Simulation summary

Task: estimate the MACE-MPA-0 (machine-learned potential) result for MnSbS2Br (space group C2/m).
Answer: cell volume 486.8 Å³ and number of atoms in the cell 20

Q: What does DFT-PBE give for Ge2Si3 (space group R3m)?
A: The unit-cell volume (hexagonal axes) is 649.4 Å³, the number of formula units Z is 6 and the volume per atom is 21.65 Å³.

Q: What does SevenNet-l3i5 (machine-learned potential) give for Cd2Al (space group Immm) (remark: doubtful: it relaxed to a cell whose proportions differ from the given one's by over 8%)?
A: The unit cell volume is 128.6 Å³ and the number of atoms in the cell is 6.

Q: What does DFT-r2SCAN give for hawleyite (cadmium monosulfide)?
A: The unit-cell volume (8 atoms) is 203.0 Å³ and the volume per atom is 25.38 Å³.

Q: What does SCAN give for magnesium silicon arsenide (MgSiAs2) (space group P3m1)?
A: The cell volume is 95.33 Å³ and the number of atoms in the cell is 4.

Task: estimate the r2SCAN+SOC result for Ba2MgAu (space group P4/mmm).
Answer: volume of the conventional unit cell (4 atoms) 145.1 Å³

Q: What does DFT-r2SCAN give for Mo5W4Al (space group P4/mmm)?
A: The cell volume is 156.6 Å³ and the number of formula units Z is 1.

Task: estimate the DFT-r2SCAN result for YAgS2 (space group P-421m).
Answer: cell volume V (8 atoms) 175.4 Å³

Q: What does SCAN+rVV10 give for LiBiSSe (space group R3m)?
A: The volume of the unit cell (hexagonal axes) is 268.7 Å³ and the number of atoms in the cell is 12.

Task: estimate the B3LYP result for alpha-manganous sulfate.
Answer: conventional cell volume (24 atoms) 303.4 Å³

Q: What does DFT (LDA) give for Cs2InBiF6 (space group Fm-3m)?
A: The cell volume V is 841.3 Å³ and the number of atoms in the cell is 40.

Task: estimate the DFT-PBEsol result for TaWC (space group P3m1).
Answer: volume of the conventional unit cell (3 atoms) 38.77 Å³ and volume per atom 12.92 Å³

Q: What does optPBE-vdW give for BeZnPb2P2As2 (space group P1)?
A: The unit cell volume (Z = 1) is 197.3 Å³.

Q: What does DFT-r2SCAN give for γ-brass Ni2Zn11?
A: The unit-cell volume is 684.8 Å³ and the number of atoms in the cell is 52.

Q: What does DFT-PBEsol give for Sc3RuIr2In3 (space group P-62m)?
A: The unit cell volume (Z = 1) is 162.7 Å³.

Task: estimate the DFT-r2SCAN result for pentatungsten trisilicide (W5Si3) (space group I4/mcm).
Answer: cell volume (32 atoms) 457.0 Å³

Task: estimate the DFT-HSE06 result for Ti2RuCu (space group P4/mmm).
Answer: conventional cell volume 57.26 Å³, number of atoms in the cell 4 and volume per atom 14.31 Å³

Q: What does DFT-PBEsol give for YSc2InN4 (space group I-4m2)?
A: The unit-cell volume is 197.6 Å³ and the number of atoms in the cell is 16.

Task: estimate the DFT-r2SCAN result for V2Mn3Al (space group P4/mmm) (remark: doubtful).
Answer: cell volume V (6 atoms) 83.02 Å³ and volume per atom 13.84 Å³

Q: What does MACE-MPA-0 (machine-learned potential) give for TiTa2V5C4 (space group P3m1)?
A: The volume of the conventional unit cell is 143.0 Å³ and the number of atoms in the cell is 12.

Q: What does DFT-PBEsol give for In3P2As (space group Pm)?
A: The unit cell volume (Z = 2) is 315.6 Å³ and the volume per atom is 26.30 Å³.

Q: What does r2SCAN+rVV10 give for Ba2IrSnN (space group P4/mmm)?
A: The unit cell volume is 134.9 Å³, the number of formula units Z is 1 and the volume per atom is 26.99 Å³.

Task: estimate the DFT-PBE result for Pd2Ga (space group Pnma).
Answer: volume of the unit cell (Z = 4) 180.5 Å³

Q: What does r2SCAN+rVV10 give for AgCrTe4 (space group P2/m)?
A: The cell volume (Z = 1) is 165.6 Å³ and the volume per atom is 27.60 Å³.

Task: estimate the DFT-PBEsol result for MgGeO2 (space group Pnma).
Answer: unit cell volume (Z = 4) 214.9 Å³ and volume per atom 13.43 Å³

Task: estimate the r2SCAN+rVV10 result for NiCoMoS4 (space group I-42d).
Answer: cell volume V 1730 Å³ and number of formula units Z 16

Task: estimate the r2SCAN+rVV10 result for magnesium tellurite (MgTeO3) (space group P-31c).
Answer: conventional cell volume (20 atoms) 292.2 Å³

Q: What does PET-OMat-S (machine-learned potential) give for γ-elemental iron (remark: not the ground state)?
A: The volume of the unit cell is 41.33 Å³ and the number of atoms in the cell is 4.

Q: What does HSEsol give for orthoferrite samarium ferrite (space group Pnma)?
A: The unit-cell volume is 226.2 Å³, the number of atoms in the cell is 20 and the volume per atom is 11.31 Å³.

Q: What does DFT-PBEsol give for Sc2MgO4 (space group R3m)?
A: The cell volume V (hexagonal axes, Z = 3) is 252.9 Å³.

Task: estimate the HSEsol result for Zr3Bi2P (space group Cmcm).
Answer: volume of the conventional unit cell (24 atoms) 523.0 Å³ and volume per atom 21.79 Å³

Q: What does DFT-r2SCAN give for ScAlN2 (space group Pmc21)?
A: The volume of the unit cell is 97.12 Å³ and the number of formula units Z is 2.